monoclinic Al2GaSb3 (Cc, no. 9), O at the Sb position (O_Sb), lattice site 4a (0.12 0.25 0.88), growth environment most favourable for its incorporation by r2SCAN+rVV10 with HSE06 band edges (remark: further charges may be stable) -> defect formation energy of the +1 charge state for EF at the valence band edge 2.73 eV, defect formation energy of the 0 charge state for EF at the valence band edge 3.33 eV, defect formation energy of the -1 charge state for EF at the valence band edge 3.75 eV, defect formation energy of the -2 charge state for EF at the valence band edge 5.16 eV, defect formation energy of the -3 charge state for EF at the valence band edge 6.34 eV